DFT results

cubic perovskite RbPbCl₃ (Pm-3m, no. 221) was studied in r2SCAN+rVV10, where its formation energy equals -1.73 eV per atom.